We ran PET-MAD-S 1.6 (machine-learned potential) on Au2ScZn in Fm-3m and found that its volume of the conventional unit cell is 277.4 Å³ and its number of atoms in the cell is 16.
We ran PBEsol on ScZr5N4 in C2/m and found that its cell volume V (Z = 2) is 282.6 Å³.
When Ag2O6PV in C2/m is calculated with MACE-MPA-0 (machine-learned potential), the unit cell volume is 533.1 Å³ and the number of atoms in the cell is 40.
We ran r²SCAN on B11Ta8 in Imm2 and found that its volume of the unit cell (Z = 2) is 393.7 Å³ and its volume per atom is 10.36 Å³.
When I8Pb3Sn in P3m1 is calculated with optB88-vdW, the unit cell volume (Z = 1) is 510.9 Å³.
When K3Na2In4I9 in Immm is calculated with r²SCAN+rVV10, the unit cell volume is 1363 Å³ and the number of formula units Z is 2.
We ran PBEsol on Hf2V2CN3 in C2/m and found that its unit cell volume is 163.2 Å³ and its number of atoms in the cell is 16.
When BeHg3S4 in R3m is calculated with PET-OMAD-S (machine-learned potential), the cell volume (hexagonal axes, Z = 3) is 534.1 Å³.
We ran PET-OMat-S (machine-learned potential) on CsLiSeTe in P3m1 and found that its conventional cell volume is 150.4 Å³ and its number of formula units Z is 1.
We ran r²SCAN+SOC on Cs2I5In in P4/mmm and found that its cell volume V (8 atoms) is 415.9 Å³.
When CaN10Ta4Ti2 in Cm is calculated with r²SCAN, the volume of the unit cell is 411.4 Å³ and the number of atoms in the cell is 34.
We ran r²SCAN on ScMoO4 in P2/c and found that its unit cell volume (12 atoms) is 134.9 Å³.
When N2RuZr in R-3m is calculated with PET-OMat-S (machine-learned potential), the unit cell volume (hexagonal axes, 12 atoms) is 128.3 Å³ and the volume per atom is 10.69 Å³.
We ran r²SCAN on Li4AgCl5 in C2/m and found that its unit cell volume is 357.6 Å³ and its number of atoms in the cell is 20.
When AgHfZr in P4/mmm is calculated with PET-MAD-S 1.6 (machine-learned potential), the unit cell volume is 125.5 Å³ and the number of formula units Z is 2.
We ran r²SCAN on GaNiYb in Pnma and found that its cell volume (12 atoms) is 208.7 Å³.
When Bi2PbS4 in R-3m is calculated with r²SCAN+rVV10, the unit cell volume (hexagonal axes, 21 atoms) is 548.9 Å³.
We ran r²SCAN on CrRhTaV3 in Pm and found that its volume of the conventional unit cell is 82.73 Å³ and its number of formula units Z is 1.
When Ta4Nb3C7 in R-3m is calculated with PET-OMat-S (machine-learned potential), the unit cell volume (hexagonal axes, Z = 3) is 475.3 Å³.
When Co17H3Sm2 in R-3m is calculated with r²SCAN, the unit cell volume (hexagonal axes, 66 atoms) is 735.2 Å³.
We ran r²SCAN on inverse trirutile Cr2WO6 in P42/mnm and found that its cell volume V is 186.1 Å³ and its number of formula units Z is 2.
When Sr2ZnSb2 in Cmc21 is calculated with r²SCAN+rVV10, the volume of the conventional unit cell (20 atoms) is 635.2 Å³.
We ran BEEF-vdW on corundum-type V2O3 in R-3c and found that its cell volume V (hexagonal axes) is 308.9 Å³ and its number of formula units Z is 6.
We ran HSE06 on BeTe6Zn5 in P3m1 and found that its unit cell volume is 334.4 Å³, its number of formula units Z is 1 and its volume per atom is 27.87 Å³.
When BiLaLi2Se4 in P2/m is calculated with r²SCAN, the unit-cell volume is 201.6 Å³ and the number of formula units Z is 1.
When NiO4Te in P2/c is calculated with r²SCAN, the unit cell volume (12 atoms) is 129.0 Å³ and the volume per atom is 10.75 Å³.
We ran AM05 on Mn3V2 in I4/mmm and found that its cell volume is 112.0 Å³ and its number of atoms in the cell is 10.
When PbTeO3 (lead(II) tellurite) in P2_1/m is calculated with r²SCAN+rVV10, the cell volume V is 170.3 Å³ and the number of formula units Z is 2.
When Ga2PdSc2 in P4/mbm is calculated with PBEsol, the volume of the conventional unit cell (10 atoms) is 175.9 Å³.
We ran r²SCAN on BrHTl in Immm and found that its unit cell volume (12 atoms) is 390.2 Å³.
When AlCdSbSe in R3m is calculated with PET-OMat-S (machine-learned potential), the conventional cell volume (hexagonal axes) is 359.1 Å³, the number of formula units Z is 3 and the volume per atom is 29.92 Å³.
We ran MACE-MPA-0 (machine-learned potential) on IO6Pb2Rb in Fm-3m and found that its cell volume V (40 atoms) is 694.0 Å³.